First-principles data

Ba$_2$IrO$_4$ [I4/mmm], K$_{\mathrm{Ba}}$, 1-in-10 replacement | BEEF-vdW (remark: doubtful: it includes the strain energy of another functional's geometry) | substitution energy: 2.8 eV
ordered Hf$_{0.75}$Ti$_{0.25}$Se$_2$, 2D sheet | r²SCAN | electron affinity (EA): 5.4 eV
Ba$_2$InSbSe$_5$ [Cmc2$_1$], V$_{\mathrm{Ba}}$, Wyckoff position 4a at (0, 0.11, 0), chemical potentials most favourable to the defect | r2SCAN+rVV10 with HSE06 band edges (remark: By its imaginary polar vibration the perfect crystal would distort at 0 K, and these numbers are for the undistorted form) | E$_{form}$ (E$_F$ at midgap): 0.40 eV
2H-CuO$_2$Y, Cl$_{\mathrm{O}}$ | r2SCAN with HSE06 band edges | zero-phonon line energy E$_{ZPL}$ for capture of a hole by the defect with charge 0: 2.54 eV | Franck–Condon relaxation energy on hole trapping by the 0 charge state: 0.78 eV | mean phonon energy of the q → q + 1 hole-capture transition with q = 0: 49 meV | ΔE$_b$ (classical, nonradiative hole capture, q = 0): 0.99 eV | emission peak energy for radiative hole capture in charge state 0: 1.76 eV | emission FWHM at 300 K for hole capture in charge state 0: 0.54 eV
BaBi$_2$O$_5$ [Cmcm], (021) facet, terminated by O over Ba | r²SCAN | work function: 4.2 eV
C$_{13}$H$_{10}$Cl$_2$N$_2$PtS [P-1] | r2SCAN+rVV10 shifted to the HSE06 gap | calculated energy difference ΔE (absorption onset minus band gap): 0.03 eV | direct optical absorption onset E$_{onset}$ at 10 μm⁻¹: 2.55 eV | absorption coefficient at 589 nm from direct transitions: 0.00 per μm | ideal solar cell efficiency for a 0.5 μm thick absorber with direct absorption only: 15.7 %
CsCl-type TlBr [Pm-3m] | LDA | directionally averaged hole effective mass (harmonic mean): 0.260 m0 [measured: hole mass 0.7 m_e (cubic, polaron)]
Gd$_3$O$_{24}$Y$_{13}$ [C2], (001) facet, terminated by YO$_3$ over 2 Y, from the bulk band edges | HSE | E$_{vac}$ − E$_{VBM}$: 5.7 eV